Calculated properties

According to r²SCAN+rVV10, tetragonal CsRbGeI$_4$ [I4mm, #107] has a valence-band separation E$_{v1}$ − E$_{v2}$ of 1.11 eV. At the MACE-MPA-0 (machine-learned potential) level, tetragonal Mn-Tl-Al compound Mn$_5$Tl$_2$Al [I4/mmm, #139] (remark: not the ground state; doubtful: it relaxed to a cell whose proportions differ from the given one's by over 8%) shows a shear modulus (VRH average) of 33.78 GPa, a Young's modulus E in the Hill approximation of 89.12 GPa, a C11 of 128.6 GPa, a C12 of 36.29 GPa, a C13 of 76.27 GPa and a C33 of 110.8 GPa. According to r²SCAN, La4Zn3Ge [P4/mmm] has a R at λ = 450 nm of 56 %, a R at λ = 550 nm of 59 %, a R at λ = 633 nm of 58 % and a R at λ = 650 nm of 58 %. At the r²SCAN level, tetragonal Sr$_2$NiCu$_3$As$_4$ (strontium nickel copper arsenide) [P-4m2, #115] shows a R at λ = 450 nm of 36 %, a R at λ = 550 nm of 26 %, a R at λ = 633 nm of 51 % and a R at λ = 650 nm of 53 %.